{"compound": "ScGa4AlP6", "space_group": "P3m1", "method": "PBEsol", "conventional cell volume [Å³]": 251.8, "number of atoms in the cell": 12}